DFT results

We ran PET-OMat-S+D3(BJ) (machine-learned potential) on trigonal NaHgInBr₆ in P312 and found that its lowest optical phonon at the zone centre (negative if imaginary) is 12.62 cm⁻¹.
We ran r²SCAN on orthorhombic CaLa₃GaSi₃ in Pmm2 and found that its bulk modulus is 62 GPa.
When orthorhombic Zr₂Ti₂Ag in Cmmm (1:1 superlattice) is calculated with MACE-MPA-0 (machine-learned potential), the bulk modulus is 99 GPa.
When PtSi on a Si(111) substrate, with As segregation is calculated with r2SCAN with HSE06 band edges (remark: this method failed its lab check), the electron barrier is 0.32 eV and the hole barrier is 0.79 eV.
We ran r2SCAN with HSE06 band edges on a native Sn interstitial in orthorhombic SnB₄O₇ in Pmn2₁ (remark: further charges may be stable) and found that its emission width at 300 K (electron capture at charge +4) is 0.80 eV.
When a rhombohedral AgCoS₂(011̄2) slab in R3̄m (S-terminated, with AgCo beneath, from the bulk band edges) is calculated with HSE06, the surface electron affinity is 4.6 eV.
We ran r2SCAN+U on Li2MnNpO6 in P1 and found that its mean Bader basin volume (Li) is 3.1 Å³, its mean Bader basin volume (Mn) is 8.2 Å³, its mean Bader basin volume (Np) is 13.1 Å³ and its mean Bader basin volume (O) is 13.7 Å³.
We ran r2SCAN+SOC on orthorhombic Ta₃AlC in Cmcm (remark: doubtful: it includes the strain energy of another functional's geometry) and found that its formation energy is -0.5 eV/atom.
When a tetragonal YTe₂(001) slab in P4/nmm (terminated by half a plane of Te, with Y beneath) is calculated with r2SCAN+rVV10, the outer atoms move out from slab middle (Te) is -0.06 Å.
We ran r2SCAN shifted to the HSE06 gap on orthorhombic Ce₄N₂Se₃ in Pnma and found that its refractive index at 589 nm (along a) is 2.83, its refractive index at 589 nm (along b) is 2.88 and its refractive index at 589 nm (along c) is 2.79.
When Ti₃Se₄(112̄0)/TaO₂(110) is calculated with r2SCAN+rVV10, the work of separation is 0.704 J/m², the shortest distance across is 1.95 Å and the contact potential is 0.335 eV.
When Ta vacancy in MgTa2Ir3Sb3 in Cc (site 4a at 0.0 0.42 0.01) is calculated with r2SCAN with HSE06 band edges (remark: further charges may be stable), the unpaired electrons (charge 0) is 1, the unpaired electrons (charge -1) is 0.00 and the unpaired electrons (charge -3) is 2.